Rb$_2$CsPO$_4$ (No. 121) / optB88-vdW / unit cell volume (16 atoms): 327.1 Å³
Rb2KAsCl6 (Fm-3m) / DFT-PBEsol / volume of the conventional unit cell (40 atoms): 1242 Å³
MnCuTlSe$_2$ (No. 119) / DFT-r2SCAN / unit cell volume: 228.6 Å³ / number of atoms in the cell: 10
rock-salt NpP / DFT-r2SCAN / volume of the unit cell (Z = 4): 191.0 Å³
V$_2$WTaC$_4$ (No. 12) / DFT-r2SCAN / unit cell volume: 158.2 Å³ / number of formula units Z: 2
InAgAu$_4$ (No. 12) / DFT (LDA) / volume of the unit cell: 206.8 Å³ / number of formula units Z: 2 / volume per atom: 17.24 Å³
CaCN2 (R-3m) / DFT-r2SCAN / conventional cell volume (hexagonal axes, 12 atoms): 174.7 Å³ / volume per atom: 14.56 Å³
L21 SnCuNi$_2$ / DFT (LDA) / unit cell volume (16 atoms): 199.1 Å³ / volume per atom: 12.44 Å³
CuPdV$_3$ (No. 107) / DFT-PBEsol / cell volume V (10 atoms): 129.5 Å³
AlGaPAs (No. 156) / MS2 / unit cell volume: 86.89 Å³ / number of formula units Z: 1 / volume per atom: 21.72 Å³
MnAgO$_3$ (No. 2) / r2SCAN+U / volume of the unit cell (Z = 2): 112.3 Å³
Bi$_2$InSe$_4$ (No. 166) / vdW-DF3-opt1 / cell volume (hexagonal axes): 571.9 Å³ / number of formula units Z: 3
Zr$_2$S$_2$SeTe (No. 156) / BEEF-vdW / conventional cell volume: 164.8 Å³ / number of formula units Z: 1 / volume per atom: 27.46 Å³
ZrSrO$_2$ (No. 160) / DFT-PBEsol / unit cell volume (hexagonal axes): 225.0 Å³ / number of formula units Z: 3
MoTaN$_2$ (No. 51) / DFT-r2SCAN / unit cell volume (Z = 2): 82.56 Å³ / volume per atom: 10.32 Å³
VK$_3$S$_4$ (No. 62) / r2SCAN+rVV10 / conventional cell volume (Z = 4): 861.4 Å³